Simulation summary

crystal & space group & method & result \\
\hline
tetragonal lanthanum rhodium platinum silicide (La$_2$Rh$_3$PtSi$_4$) & P$\bar{4}$m2, No. 115 & r2SCAN meta-GGA & nearest-neighbour bond length d(Rh–Si) 2.44 angstrom; nearest-neighbour bond length d(Pt–Si) 2.48 angstrom; nearest-neighbour bond length d(La–Rh) 3.18 angstrom \\
wurtzite magnesium telluride & - & r2SCAN+rVV10 & nearest-neighbour bond length d(Mg–Te) 2.79 angstrom \\
orthorhombic Pd$_2$AuBi$_2$ intermetallic & Immm, No. 71 & r2SCAN meta-GGA & nearest-neighbour bond length d(Pd–Au) 2.73 angstrom; nearest-neighbour bond length d(Pd–Bi) 2.95 angstrom \\
monoclinic potassium gold mercury oxide (K$_6$Au$_2$HgO) & C2/m, No. 12 & r2SCAN meta-GGA & nearest-neighbour bond length d(K–O) 2.52 angstrom; nearest-neighbour bond length d(Au–Hg) 2.83 angstrom \\